Calculated properties

At the r²SCAN level, Mn2FeGe (space group P4/mmm) shows a magnetic moment of 0.00 μB per formula unit.

At the r2SCAN+rVV10 level, CaPb2Cl6 (space group I4/mmm) shows a magnetic moment of 0.00 μB/formula unit.

At the r2SCAN+U level, Tl2AgFeF6 (space group P4/m) shows a net moment of 0.00 μB per formula unit.

At the r2SCAN+U level, Mn6CrO7 (space group C2/m) shows a total magnetic moment per formula unit of 0.00 μB.

At the HSE06 level, KLiO (space group P4/nmm) shows a magnetic moment of 0.00 μB per formula unit.

According to r2SCAN+rVV10, NbNi3Se5 (space group P21/m) has a total magnetic moment per formula unit of 0.00 μB.

According to r2SCAN+U+rVV10, MnGa2Br4Cl4 (space group C2/m) has a net magnetic moment of 0.00 μB/formula unit.

According to r²SCAN, Ni2TiSi (space group Fm-3m) has a net magnetic moment of 0.00 μB/formula unit.

According to r2SCAN+rVV10, Be4AlC2N (space group P63mc) has a total spin moment per formula unit of 0.00 μB.

At the HSE06 level, cooperite (platinum monosulfide) shows a magnetic moment per formula unit of 0.00 μB.

At the r2SCAN+rVV10 level, Pt3In8 (space group Pm-3m) shows a net moment of 0.00 μB/formula unit.

At the r2SCAN+rVV10 level, Tl2(IO3)I (space group P-1) shows a net moment of 0.00 μB per formula unit.

At the r2SCAN+rVV10 level, LiIn2AsTeSe (space group Imm2) shows a net moment per formula unit of 0.00 μB.

According to r2SCAN+rVV10, Nb2CS2 (space group R-3m) has a total magnetic moment per formula unit of 0.00 μB.

According to r2SCAN+U, Na2Ni2O5 (space group P1) has a net moment of 0.00 μB per formula unit.

At the MS0 level, Co2O (space group Pnnm) (remark: doubtful: the cell isn't fully relaxed; another spin order may be lower) shows a magnetic moment of 4.19 μB per formula unit.